DFT results

Calculations on Mn2FePtNiPd7 in Cm with PET-OMat-S (machine-learned potential) yield a volume of the unit cell of 350.1 Å³ and a number of atoms in the cell of 24.

Calculations on Pb5CdTe6 in C2/m, No. 12 with GFN1-xTB (tight binding) yield a volume of the unit cell of 722.1 Å³, a number of formula units Z of 2 and a volume per atom of 30.09 Å³.

Calculations on Al5P2AsSb2 in I-4m2 with PET-MAD-S 1.6 (machine-learned potential) yield a volume of the unit cell of 487.2 Å³ and a number of formula units Z of 2.

Calculations on CsCuPTeSe2 in P21/c, No. 14 with DFT (r2SCAN) yield a volume of the unit cell of 739.7 Å³, a number of formula units Z of 4 and a volume per atom of 30.82 Å³.

With SevenNet-0 (machine-learned potential), we obtain for SnO2 in P3221, No. 154 a volume of the unit cell of 159.1 Å³ and a number of formula units Z of 3.

With r2SCAN+rVV10, we obtain for RbCrBr3 in P21/c a volume of the unit cell (Z = 4) of 593.8 Å³.

Calculations on L12 FePt3 in Pm-3m with MACE-MPA-0 (machine-learned potential) (remark: not the ground state) yield a volume of the unit cell (4 atoms) of 59.82 Å³.

Calculations on CaSbSe3 in R-3, No. 148 with PBE+D3(BJ) yield a volume of the unit cell (hexagonal axes, 30 atoms) of 864.5 Å³.

Calculations on Hg2IBr3 in Pmm2, No. 25 with r2SCAN+rVV10 yield a volume of the unit cell (6 atoms) of 205.8 Å³.

With vdW-DF-cx, we obtain for GeSi4C in P3m1, No. 156 a volume of the unit cell of 105.8 Å³, a number of atoms in the cell of 6 and a volume per atom of 17.64 Å³.

With r2SCAN+D3(BJ), we obtain for Ga2IBr in C2/m a volume of the unit cell of 549.1 Å³, a number of formula units Z of 4 and a volume per atom of 34.32 Å³.

Calculations on Ta2MoSiN2 in Amm2, No. 38 with DFT (PBE) yield a volume of the unit cell of 161.2 Å³ and a number of formula units Z of 2.

Calculations on Mg3Pd2PtGa3 in P-62m with DFT (r2SCAN) yield a volume of the unit cell of 149.7 Å³ and a number of formula units Z of 1.

With vdW-DF-cx, we obtain for NbN in Fm-3m, No. 225 a volume of the unit cell (Z = 4) of 85.08 Å³.

Calculations on K2Cu2STe in Amm2, No. 38 with PET-OMAD-S (machine-learned potential) yield a volume of the unit cell of 366.6 Å³, a number of atoms in the cell of 12 and a volume per atom of 30.55 Å³.

With r2SCAN-L, we obtain for V4ZnC2As in P-6m2 a volume of the unit cell of 95.73 Å³ and a number of atoms in the cell of 8.

With DFT (r2SCAN), we obtain for Na2SiS3 in Cmc21, No. 36 a volume of the unit cell (24 atoms) of 572.8 Å³.

Calculations on Ba3Ge2B6O16 in P-1 with r2SCAN+rVV10 yield a volume of the unit cell (Z = 1) of 315.9 Å³.

With SevenNet-0 (machine-learned potential), we obtain for La3Pd4Zn4 in Immm, No. 71 a volume of the unit cell of 458.6 Å³ and a number of atoms in the cell of 22.

Calculations on Cd5Zn2Te7 in R3m, No. 160 with Stillinger-Weber (force field) yield a volume of the unit cell (hexagonal axes, Z = 3) of 1353 Å³.

Calculations on Cu2CdGeSe3Te in Cm, No. 8 with DFT (r2SCAN) yield a volume of the unit cell of 390.7 Å³ and a number of formula units Z of 2.

With PBE+U, we obtain for Na2ScFeF7 in Imma, No. 74 a volume of the unit cell (44 atoms) of 626.6 Å³.

With r2SCAN+U, we obtain for LiMn2Ti2VO8 in P43212 a volume of the unit cell of 618.2 Å³ and a number of atoms in the cell of 56.

Calculations on HoFe4Si6 in I-42m, No. 121 with DFT (PBE) yield a volume of the unit cell (22 atoms) of 305.4 Å³ and a volume per atom of 13.88 Å³.